r2SCAN+rVV10 run on film of Ba(110) on Ta-terminated Ta2N(10−11) finished: ideal work of separation = 2.25 J m⁻², Wad (capped at 2γ_metal) = 0.80 J m⁻², contact angle = 0 deg, equilibrium interfacial distance d0 = 1.95 angstrom
r2SCAN+rVV10 run on PrNbO4(110) [C2/c]/BiVO4(110) [C2/c] junction, lattice match 3 finished: ideal work of separation = 1.16 J m⁻², minimum interfacial distance = 2.19 angstrom, interface dipole = -1.72 eV
r2SCAN+rVV10 run on Pnnm PtO2(110) on F-43m CdTe(110) finished: ideal work of separation = 1.57 J m⁻², minimum interfacial distance = 2.18 angstrom, interface dipole = 2.22 eV
r2SCAN+rVV10 run on Nb2C(100) [Pnma]/MgAl2C2(10-11) [P-3m1] junction (remark: this method failed a lab check: work of separation) finished: ideal work of separation = 2.95 J m⁻²
r2SCAN+rVV10 run on P213 PdGa(100) on Pm-3m ErMg(110) finished: ideal work of separation = 2.57 J m⁻², minimum interfacial distance = 2.55 angstrom, contact potential difference V_CPD = 0.652 eV
r2SCAN+rVV10 run on Sr(0001) [P63/mmc]/YbIn(110) [Pm-3m] junction finished: ideal work of separation = 1.28 J m⁻², minimum interfacial distance = 3.43 angstrom, contact potential difference V_CPD = -0.87 eV
r2SCAN+rVV10 run on Mo3B2(110) [P4/mbm]/RbTbSe2(10-14) [R-3m] junction (remark: this method failed a lab check: work of separation) finished: ideal work of separation = 1.44 J m⁻²
r2SCAN+rVV10 run on Al(100) [Fm-3m]/WB(112) [I41/amd] junction, lattice match 2 finished: ideal work of separation = 2.92 J m⁻², minimum interfacial distance = 2.18 angstrom, contact potential difference V_CPD = -0.531 eV
r2SCAN+rVV10 run on Pa(110) [I4/mmm]/MgF2(101) [P42/mnm] junction (remark: this method failed a lab check: work of separation) finished: ideal work of separation = 0.83 J m⁻²
r2SCAN+rVV10 run on Cmce KO(110) on Cmcm AgCuS(010) finished: ideal work of separation = 0.59 J m⁻², minimum interfacial distance = 1.84 angstrom, interface dipole = -2.54 eV
r2SCAN+rVV10 run on RuAl2(111) [Fddd]/Si(100) [Fd-3m] junction, lattice match 2 finished: ideal work of separation = 2.45 J m⁻², minimum interfacial distance = 2.36 angstrom, interface dipole = -0.811 eV
r2SCAN+rVV10 run on Pm-3m ScPt(110) on Pmc21 AlInN2(100) [wurtzite (11-20)] (remark: this method failed a lab check: work of separation) finished: ideal work of separation = 3.52 J m⁻²
r2SCAN+rVV10 run on LiCl(100) [Fm-3m]/InN(10-10) [P63mc] junction finished: ideal work of separation = 0.85 J m⁻², minimum interfacial distance = 1.96 angstrom, interface dipole = -0.33 eV
r2SCAN+rVV10 run on In4Se3(010) [Pnnm]/Ge(100) [Fd-3m] junction finished: ideal work of separation = 0.825 J m⁻², minimum interfacial distance = 2.55 angstrom, interface dipole = -0.0345 eV
r2SCAN+rVV10 run on P-4m2 HgCdTe2(001) [zincblende (100)] on C2/c Y2SiO5(10-1) finished: ideal work of separation = 0.434 J m⁻², minimum interfacial distance = 2.53 angstrom, interface dipole = -0.576 eV
r2SCAN+rVV10 run on C(0001) [P63/mmc]/Na3OCl(100) [Pm-3m] junction (remark: this method failed a lab check: work of separation) finished: ideal work of separation = 0.263 J m⁻²
r2SCAN+rVV10 run on TiW(111) [Fd-3m] [bcc (111)]/Au(111) [Fm-3m] junction finished: ideal work of separation = 4.12 J m⁻², minimum interfacial distance = 2.62 angstrom, contact potential difference V_CPD = -1.86 eV
r2SCAN+rVV10 run on Pm-3m CsBr(110) on R-3m RbLuSe2(0001), fit 2 finished: ideal work of separation = 0.316 J m⁻², minimum interfacial distance = 3.19 angstrom, interface dipole = 1.89 eV
r2SCAN+rVV10 run on GaSe(0001) [P-6m2]/Bi2Se3(0001) [R-3m] junction finished: ideal work of separation = 0.226 J m⁻², minimum interfacial distance = 3.49 angstrom, interface dipole = -0.0941 eV
r2SCAN+rVV10 run on Pb(100) [Fm-3m]/Zr2Si(101) [I4/mcm] junction, lattice match 2 finished: ideal work of separation = 2.11 J m⁻², minimum interfacial distance = 2.80 angstrom, contact potential difference V_CPD = 0.533 eV
r2SCAN+rVV10 run on P-3m1 Ge2Sb2Te5(0001) on P-3m1 Pr2O3(01-11) finished: ideal work of separation = 0.40 J m⁻², minimum interfacial distance = 3.14 angstrom, interface dipole = 0.15 eV
r2SCAN+rVV10 run on RbCl(100) [Fm-3m]/CuGaSe2(110) [I-42d] junction, lattice match 2 finished: ideal work of separation = 0.219 J m⁻², minimum interfacial distance = 2.32 angstrom, interface dipole = -1.10 eV
r2SCAN+rVV10 run on TaS2(0001) [P63/mmc]/Ag(111) [Fm-3m] junction finished: ideal work of separation = 1.29 J m⁻², minimum interfacial distance = 2.60 angstrom, contact potential difference V_CPD = 1.67 eV
r2SCAN+rVV10 run on Mo2N(001) [I41/amd]/CaSnF6(11-20) [R-3] junction (remark: this method failed a lab check: work of separation) finished: ideal work of separation = 1.90 J m⁻²
r2SCAN+rVV10 run on TaN(100) [Fm-3m]/BaS(100) [Fm-3m] junction (remark: this method failed a lab check: work of separation) finished: ideal work of separation = 0.87 J m⁻²
r2SCAN+rVV10 run on HfS2(0001) [P-3m1]/SrCl2(111) [Fm-3m] junction finished: ideal work of separation = 0.170 J m⁻², minimum interfacial distance = 3.33 angstrom, interface dipole = 0.103 eV
r2SCAN+rVV10 run on Cu(111) [Fm-3m]/YBO3(100) [Cmcm] junction (remark: this method failed a lab check: work of separation) finished: ideal work of separation = 1.18 J m⁻²
r2SCAN+rVV10 run on TiO2(100) [P42/mnm]/In2Ge2O7(110) [C2/m] junction finished: ideal work of separation = 0.934 J m⁻², minimum interfacial distance = 1.92 angstrom, interface dipole = 0.224 eV
r2SCAN+rVV10 run on As2Te3(201) [C2/m]/Sc2Te3(001) [Fddd] junction finished: ideal work of separation = 0.31 J m⁻², minimum interfacial distance = 3.11 angstrom, interface dipole = -0.50 eV
r2SCAN+rVV10 run on P-31m InSiTe3(0001) on R-3m Bi2Se3(0001) finished: ideal work of separation = 0.29 J m⁻², minimum interfacial distance = 3.82 angstrom, interface dipole = -0.11 eV
r2SCAN+rVV10 run on R-3m RbTmS2(10-14) on P21/c As2Se3(010) finished: ideal work of separation = 0.376 J m⁻², minimum interfacial distance = 3.23 angstrom, interface dipole = -0.590 eV
r2SCAN+rVV10 run on P63/mmc Re(10-10) on I-42d CuGaTe2(110) (remark: this method failed a lab check: work of separation) finished: ideal work of separation = 2.24 J m⁻²